Computed values

formula	symmetry	theory	result
In4B2As3Sb3	No. 5	MACE-MPA-0 (machine-learned potential)	cell volume V (Z = 2) 624.5 Å³; volume per atom 26.02 Å³
Na4Li3Mo3O12Cl	P-43n	r2SCAN	cell volume V 807.3 Å³; number of formula units Z 2
Bi2In2Te5 (bismuth indium telluride)	No. 164	vdW-DF-cx	cell volume V (Z = 1) 287.0 Å³
SrCoAl2 intermetallic	No. 63	PBEsol	cell volume V (Z = 4) 321.9 Å³
AgRuO3 (silver ruthenium oxide)	No. 167	r2SCAN	cell volume V (hexagonal axes, Z = 12) 763.2 Å³
Ta2RuN3 (tantalum ruthenium nitride)	No. 189	PBEsol	cell volume V (6 atoms) 65.23 Å³
Fe4Co3Ni intermetallic	No. 123	PET-OMat-S (machine-learned potential)	cell volume V 91.76 Å³; number of formula units Z 1
Ga2AlN3 (gallium aluminum nitride)	No. 22	PET-OMAD-S (machine-learned potential)	cell volume V 265.9 Å³; number of atoms in the cell 24; volume per atom 11.08 Å³
Ga3SbSe3Te3	No. 8	PBEsol	cell volume V (20 atoms) 553.1 Å³; volume per atom 27.65 Å³
CsKRhF6	P3m1	r2SCAN	cell volume V 151.9 Å³; number of formula units Z 1; volume per atom 16.88 Å³
Pd7Zn intermetallic	No. 139	GFN1-xTB (tight binding)	cell volume V (16 atoms) 250.3 Å³; volume per atom 15.64 Å³
wurtzite CdO	-	PET-OMAD-S (machine-learned potential)	cell volume V (4 atoms) 64.72 Å³; volume per atom 16.18 Å³
Ni17BeGe6 (nickel beryllium germanide)	No. 129	r2SCAN	cell volume V 525.6 Å³; number of formula units Z 2
Sr2Mg3PdZn4 intermetallic	No. 25	PBEsol	cell volume V (Z = 1) 219.3 Å³; volume per atom 21.93 Å³
CaAl2Si2O8	No. 147	AM05	cell volume V 168.3 Å³; number of atoms in the cell 13
Au2Ni3Sn2 intermetallic	No. 12	PBE	cell volume V (14 atoms) 244.7 Å³